First-principles data

formula; symmetry; method; electron drift mobility in the photodiode [cm² V⁻¹ s⁻¹]; μ_h (photodiode) [cm² V⁻¹ s⁻¹]
MgAl₂S₄; R3̄m; AMSET (on r2SCAN's bands); 59.8; 6.1